DFT results

Q: What does r2SCAN+rVV10 give for yttrium thiophosphate (YPS4) (space group P-1)?
A: The field gradient Vzz (Y) is 3.64 ×10²¹ V/m², the field gradient's asymmetry (Y) is 0.87, the field gradient Vzz (P) is -2.03 ×10²¹ V/m² and the field gradient's asymmetry (P) is 0.30.

Task: estimate the DFT (r2SCAN) result for AlCaOSc2 (space group P4/mmm).
Answer: interband ε2 (0.5 eV) 0.75, interband ε2 (0.75 eV) 1.3, interband ε2 (1 eV) 13, interband ε2 (1.25 eV) 18, interband ε2 (1.5 eV) 24 and interband ε2 (2 eV) 25

Q: What does DFT (r2SCAN) give for Cu6GeMoS8 (space group F-43m)?
A: The shear modulus is 26.0 GPa, the Young's modulus is 70.8 GPa, the Poisson ratio is 0.36, the density is 4.62 g/cm³, the hydrostatic bulk modulus is 86.0 GPa and the universal anisotropy index is 0.54.

Q: What does DFT (r2SCAN) give for the (100) surface of TbAl2 (space group Fd-3m) (ending in 2 Al over Tb)?
A: The work function is 4.13 eV.